Simulation summary

crystal  space group  case  functional  remark  result
SrPtIn  Pnma  Vac_In⁰, In-rich limit  r²SCAN  -  unrelaxed formation energy 2.14 eV; change of net moment 0.0 μB
ordered Hg₀.₂₅Cd₀.₇₅Se  P-43m  electron transport  r²SCAN + SOC  The undoped crystal's own electrons and holes change the coefficient by 10 μV/K or more up to 10¹⁸ per cm³ at 900 K, and the second set's often at heavier doping and lower temperature too. Those values hang on the gap, and on giving electrons and holes the same relaxation time. r2SCAN usually makes a gap too narrow. HSE06 gives these bands a gap of 0.94 eV  highest power factor over relaxation time (300 K) 0.93 ×10¹⁰ W/(m K² s); highest power factor over relaxation time (600 K) 2.6 ×10¹⁰ W/(m K² s); highest power factor over relaxation time (900 K) 4.9 ×10¹⁰ W/(m K² s)
Ni₄In₃Sn₃  P2/m  1:1 superlattice  PET-OMat-S (machine-learned potential)  -  bulk modulus 91 GPa
Cmc21 BaZnF4(110) on Cmc21 Si2N2O(100)  -  -  r²SCAN+rVV10 with HSE06 band edges  -  valence offset (film less substrate) -1.87 eV; conduction offset (film less substrate) -1.36 eV
Na3RhTi2S6  C2/m  -  r²SCAN  -  field gradient Vzz (Rh) 1.59 ×10²¹ V/m²; field gradient's asymmetry (Rh) 0.54; field gradient Vzz (Ti) -2.61 ×10²¹ V/m²; field gradient's asymmetry (Ti) 0.29; quadrupole coupling size (Ti) 15.6 MHz; highest NQR line (Ti) 3.31 MHz
Ca₂Zn₃  Immm  -  LDA  -  formation energy -0.26 eV/atom
MgLaAu₂Zn₂  C2/m  -  mBEEF  -  volume 20.4 Å³/atom
CaYPtZn  Amm2  -  r²SCAN  -  mean Bader basin volume (Ca) 14.6 Å³; mean Bader basin volume (Y) 17.8 Å³; mean Bader basin volume (Pt) 34.3 Å³; mean Bader basin volume (Zn) 26.7 Å³